First-principles data

Q: What does r2SCAN meta-GGA give for Ti9O2N4 (space group P-3c1)?
A: The net magnetisation per formula unit is 0.00 Bohr magnetons.